Simulation summary

crystal, symmetry, system, theory, "electronic permittivity, as AMSET was given it"
spinel ZnGa2O4, Fd-3m, -, perturbation theory (r2SCAN), 3.8
Bi2Se2S, R-3m, -, perturbation theory (r2SCAN), 14.2
Na2CuSb, Cmcm, "temperature: 600, bands: hse06, carriers: holes, doping: 19", perturbation theory (r2SCAN), 10.0
ordered Mg0.25Hg0.75S, P-43m, -, perturbation theory (r2SCAN), 7.2